When Ba3In2O5Se (#123) is calculated with HSE06+SOC, the undoped Seebeck coefficient (a, 900 K) is -450 μV/K and the undoped Seebeck coefficient (c, 900 K) is -817 μV/K.
When B2CoFe (#26) is calculated with r²SCAN, the field gradient Vzz (Fe) is -3.19 ×10²¹ V/m², the field gradient's asymmetry (Fe) is 0.10, the field gradient Vzz (Co) is 3.10 ×10²¹ V/m², the field gradient's asymmetry (Co) is 0.55, the quadrupole coupling size (Co) is 31.5 MHz and the highest NQR line (Co) is 6.54 MHz.